Simulation summary

* Al₄Nb₄VW₃ (P2/m, monoclinic): MACE-MPA-0 (machine-learned potential) unit cell volume 198.3 Å³, number of atoms in the cell 12